Within r2SCAN, AgCaSi₂ (space group Cmcm) is found to have a Vzz at the Ca nucleus of -0.23 ×10²¹ V/m², a (Vxx − Vyy)/Vzz at the Ca site of 0.69, an absolute value of eQV_zz/h at the calcium nucleus of 0.230 MHz, a max. NQR freq. (Ca) of 0.047 MHz, a Vzz at the Ag nucleus of -2.81 ×10²¹ V/m² and a (Vxx − Vyy)/Vzz at the Ag site of 0.75.